{"compound": "InGeSe₃", "space_group": "P-31m, no. 162", "method": "an optimally tuned hybrid (PBE-based)", "SR exact-exchange weight from optimal tuning [%]": 25.9, "Wannier spread Ω of the orbital used for tuning [Å²]": 5.83}